First-principles data

DFT-r2SCAN gives V4W3Ir5 (space group P4/mmm) a cell volume of 172.0 Å³ and a number of atoms in the cell of 12.

DFT-HSE06 predicts that Mo4C3 (space group R-3m) has a cell volume (hexagonal axes, 21 atoms) of 235.1 Å³.

MACE-MPA-0 (machine-learned potential) gives ScGa2AlS6 (space group R3) a cell volume (hexagonal axes) of 580.0 Å³, a number of formula units Z of 3 and a volume per atom of 19.33 Å³.

DFT-r2SCAN predicts that Ni2InSe3 (space group P-3m1) has a cell volume of 228.5 Å³ and a number of formula units Z of 2.